AgBSe2 in P-1 by r2SCAN+rVV10 → energy cost of exfoliation per unit area (ΔE_exf) 12.6 meV Å⁻², per-atom exfoliation energy 50 meV per atom, exfoliation energy relative to a lower-energy bulk stacking 14.8 meV Å⁻², IE (monolayer) 5.82 eV
CaMnOS in P6_3mc by r2SCAN meta-GGA → Curie–Weiss temperature -837 K
LiYTe2 in R-3m by PET-OMAD-S (machine-learned potential) → mean atomic volume 27.5 Å³/atom
I4/mmm SrGa4(112) on Fd-3m NdMg2(100) by r2SCAN+rVV10 → work of separation per unit area 1.91 J/m², shortest distance across the interface 2.77 angstrom, contact potential difference 0.78 eV